{"compound": "Ru₂NiScB", "space_group": "P4/mmm", "method": "r²SCAN", "energy above hull [meV/atom]": 90, "cohesive energy [eV/atom]": 5.93, "states at Fermi level [per eV per atom]": 0.58, "unenhanced Sommerfeld coefficient [mJ/(mol K²)]": 6.80, "density [g/cm³]": 8.12}
{"compound": "Ga₂PdIrLa", "space_group": "P4/nmm", "method": "r²SCAN", "energy above hull [meV/atom]": 6, "cohesive energy [eV/atom]": 5.01, "states at Fermi level [per eV per atom]": 0.76, "unenhanced Sommerfeld coefficient [mJ/(mol K²)]": 8.90, "density [g/cm³]": 9.94, "formation energy with spin-orbit coupling [eV/atom]": -0.836}
{"compound": "Cu₂PtRh", "space_group": "C2/m", "method": "r²SCAN", "energy above hull [meV/atom]": 54, "cohesive energy [eV/atom]": 4.80, "states at Fermi level [per eV per atom]": 0.88, "unenhanced Sommerfeld coefficient [mJ/(mol K²)]": 8.28, "density [g/cm³]": 13.36, "formation energy with spin-orbit coupling [eV/atom]": -0.071}
{"compound": "La2EuRhPt2Pb3", "space_group": "Amm2", "method": "r²SCAN", "energy above hull [meV/atom]": 0.0, "cohesive energy [eV/atom]": 4.83, "states at Fermi level [per eV per atom]": 0.66, "unenhanced Sommerfeld coefficient [mJ/(mol K²)]": 13.95, "density [g/cm³]": 11.66, "formation energy with spin-orbit coupling [eV/atom]": -0.896}
{"compound": "Sn₄Ir₃RhSr₂", "space_group": "P4̄m2", "method": "r²SCAN", "energy above hull [meV/atom]": 0.0, "cohesive energy [eV/atom]": 4.92, "states at Fermi level [per eV per atom]": 0.49, "unenhanced Sommerfeld coefficient [mJ/(mol K²)]": 11.4, "density [g/cm³]": 9.92, "formation energy with spin-orbit coupling [eV/atom]": -0.559}
{"compound": "Al₃Y₅La", "space_group": "P6̄2m", "method": "r²SCAN", "energy above hull [meV/atom]": 25, "cohesive energy [eV/atom]": 4.23, "states at Fermi level [per eV per atom]": 0.81, "unenhanced Sommerfeld coefficient [mJ/(mol K²)]": 17.10, "density [g/cm³]": 4.50}
{"compound": "Ni₇Si₂Sb", "space_group": "I4/mmm", "method": "r²SCAN", "energy above hull [meV/atom]": 102, "cohesive energy [eV/atom]": 4.74, "states at Fermi level [per eV per atom]": 0.48, "unenhanced Sommerfeld coefficient [mJ/(mol K²)]": 11.4, "density [g/cm³]": 7.96, "formation energy with spin-orbit coupling [eV/atom]": -0.296}
{"compound": "CaNiCuAl", "space_group": "R3m", "method": "r²SCAN", "energy above hull [meV/atom]": 70, "cohesive energy [eV/atom]": 3.88, "states at Fermi level [per eV per atom]": 0.52, "unenhanced Sommerfeld coefficient [mJ/(mol K²)]": 4.88, "density [g/cm³]": 4.22}
{"compound": "Na4LiCe3Se8", "space_group": "R-3m", "method": "r2SCAN+rVV10", "energy above hull [meV/atom]": 23, "cohesive energy [eV/atom]": 4.26, "states at Fermi level [per eV per atom]": 0.89, "unenhanced Sommerfeld coefficient [mJ/(mol K²)]": 33.8, "density [g/cm³]": 4.65}
{"compound": "Ta₅Ba₂O₉", "space_group": "P4/mmm", "method": "r²SCAN", "energy above hull [meV/atom]": 15, "cohesive energy [eV/atom]": 7.17, "states at Fermi level [per eV per atom]": 0.13, "unenhanced Sommerfeld coefficient [mJ/(mol K²)]": 4.8, "density [g/cm³]": 10.35, "formation energy with spin-orbit coupling [eV/atom]": -2.828}
{"compound": "Y2Ru3IrGe4", "space_group": "P-4m2", "method": "r²SCAN", "energy above hull [meV/atom]": 0.0, "cohesive energy [eV/atom]": 5.73, "states at Fermi level [per eV per atom]": 0.41, "unenhanced Sommerfeld coefficient [mJ/(mol K²)]": 9.6, "density [g/cm³]": 9.09, "formation energy with spin-orbit coupling [eV/atom]": -0.751}
{"compound": "Al₃GdC₃", "space_group": "P6₃/mmc", "method": "r²SCAN", "energy above hull [meV/atom]": 0.0, "cohesive energy [eV/atom]": 5.76, "states at Fermi level [per eV per atom]": 0.02, "unenhanced Sommerfeld coefficient [mJ/(mol K²)]": 0.35, "density [g/cm³]": 5.13}
{"compound": "InNi₄Ca", "space_group": "F4̄3m", "method": "r²SCAN", "energy above hull [meV/atom]": 22, "cohesive energy [eV/atom]": 4.02, "states at Fermi level [per eV per atom]": 0.59, "unenhanced Sommerfeld coefficient [mJ/(mol K²)]": 8.34, "density [g/cm³]": 7.62}
{"compound": "Pd₈GeSb₂", "space_group": "C2/m", "method": "r²SCAN", "energy above hull [meV/atom]": 31, "cohesive energy [eV/atom]": 4.22, "states at Fermi level [per eV per atom]": 0.36, "unenhanced Sommerfeld coefficient [mJ/(mol K²)]": 9.3, "density [g/cm³]": 10.76, "formation energy with spin-orbit coupling [eV/atom]": -0.417}
{"compound": "AgPdBa₂Sb₂", "space_group": "P6̄m2", "method": "r2SCAN+rVV10", "energy above hull [meV/atom]": 6, "cohesive energy [eV/atom]": 3.91, "states at Fermi level [per eV per atom]": 0.24, "unenhanced Sommerfeld coefficient [mJ/(mol K²)]": 3.42, "density [g/cm³]": 6.65, "formation energy with spin-orbit coupling [eV/atom]": -0.965}
{"compound": "SnY₆Si₂", "space_group": "Immm", "method": "r²SCAN", "energy above hull [meV/atom]": 46, "cohesive energy [eV/atom]": 4.82, "states at Fermi level [per eV per atom]": 0.49, "unenhanced Sommerfeld coefficient [mJ/(mol K²)]": 10.44, "density [g/cm³]": 4.94, "formation energy with spin-orbit coupling [eV/atom]": -0.676}
{"compound": "MgZrAu2", "space_group": "P4/mmm", "method": "r²SCAN", "energy above hull [meV/atom]": 50, "cohesive energy [eV/atom]": 4.16, "states at Fermi level [per eV per atom]": 0.48, "unenhanced Sommerfeld coefficient [mJ/(mol K²)]": 4.48, "density [g/cm³]": 11.35, "formation energy with spin-orbit coupling [eV/atom]": -0.616}
{"compound": "Sn₂Ru₂Y₂C", "space_group": "C2/m", "method": "r²SCAN", "energy above hull [meV/atom]": 0.0, "cohesive energy [eV/atom]": 5.56, "states at Fermi level [per eV per atom]": 0.52, "unenhanced Sommerfeld coefficient [mJ/(mol K²)]": 8.54, "density [g/cm³]": 7.46, "formation energy with spin-orbit coupling [eV/atom]": -0.569}
{"compound": "Ta₂TiGe₆", "space_group": "C222", "method": "r²SCAN", "energy above hull [meV/atom]": 26, "cohesive energy [eV/atom]": 5.15, "states at Fermi level [per eV per atom]": 0.22, "unenhanced Sommerfeld coefficient [mJ/(mol K²)]": 4.77, "density [g/cm³]": 9.81, "formation energy with spin-orbit coupling [eV/atom]": -0.276}
{"compound": "Y2RuIr", "space_group": "Fm-3m", "method": "r²SCAN", "energy above hull [meV/atom]": 31, "cohesive energy [eV/atom]": 6.03, "states at Fermi level [per eV per atom]": 0.45, "unenhanced Sommerfeld coefficient [mJ/(mol K²)]": 4.24, "density [g/cm³]": 9.94, "formation energy with spin-orbit coupling [eV/atom]": -0.603}
{"compound": "La₄SbPSe₂", "space_group": "P2/m", "method": "r2SCAN+rVV10", "energy above hull [meV/atom]": 32, "cohesive energy [eV/atom]": 5.57, "states at Fermi level [per eV per atom]": 0.41, "unenhanced Sommerfeld coefficient [mJ/(mol K²)]": 7.76, "density [g/cm³]": 6.06, "formation energy with spin-orbit coupling [eV/atom]": -1.992}
{"compound": "Pr₂CeLaN₄", "space_group": "P2/m", "method": "r²SCAN", "energy above hull [meV/atom]": 13, "states at Fermi level [per eV per atom]": 0.55, "unenhanced Sommerfeld coefficient [mJ/(mol K²)]": 10.48, "density [g/cm³]": 7.30, "net moment without the 4f moments of Pr [μB per formula unit]": 0.56}
{"compound": "PtIr₄La₂Ge₃", "space_group": "P4̄m2", "method": "r²SCAN", "energy above hull [meV/atom]": 71, "cohesive energy [eV/atom]": 6.14, "states at Fermi level [per eV per atom]": 0.54, "unenhanced Sommerfeld coefficient [mJ/(mol K²)]": 12.7, "density [g/cm³]": 12.82, "formation energy with spin-orbit coupling [eV/atom]": -0.759}
{"compound": "Pd₄La₂Sb₃As", "space_group": "P4̄m2", "method": "r²SCAN", "energy above hull [meV/atom]": 15, "cohesive energy [eV/atom]": 4.44, "states at Fermi level [per eV per atom]": 0.35, "unenhanced Sommerfeld coefficient [mJ/(mol K²)]": 8.2, "density [g/cm³]": 8.55, "formation energy with spin-orbit coupling [eV/atom]": -0.963}